Simulation summary

LuRu2GeC (Cmcm, #63) / PET-OMat-S (machine-learned potential) / unit cell volume: 307.9 Å³ / number of atoms in the cell: 20 / volume per atom: 15.40 Å³
Sr2BeHfS5 (Cmc21, #36) / r2SCAN / unit cell volume (36 atoms): 794.5 Å³ / volume per atom: 22.07 Å³
β-MoSi2 (P6222) / LDA / unit cell volume (9 atoms): 117.5 Å³
TaV5Pt2 (P-4m2) / r2SCAN / unit cell volume (8 atoms): 115.8 Å³
SrRuSi2 (P21/m, #11) / r2SCAN / unit cell volume (8 atoms): 154.2 Å³ / volume per atom: 19.27 Å³
Ti2MoWGe4Si4 (C222, #21) / PBEsol / unit cell volume: 343.8 Å³ / number of formula units Z: 2 / volume per atom: 14.32 Å³
TaW2Re4 (I4mm, #107) / r2SCAN / unit cell volume (Z = 2): 218.1 Å³ / volume per atom: 15.58 Å³
LiNbO3 (P63, #173) / HSE06 / unit cell volume: 99.20 Å³ / number of atoms in the cell: 10
HfGe5N8 (R-3m, #166) / PET-OMat-S+D3(BJ) (machine-learned potential) / unit cell volume (hexagonal axes): 447.2 Å³ / number of atoms in the cell: 42
PbCdSn2Se4 (Pmmm, #47) / sX-LDA / unit cell volume (Z = 1): 205.1 Å³
Zr3Te (Amm2) / PBEsol / unit cell volume: 186.6 Å³ / number of atoms in the cell: 8
ZnSn (Pbca) / PET-OMat-S (machine-learned potential) / unit cell volume: 385.0 Å³ / number of atoms in the cell: 16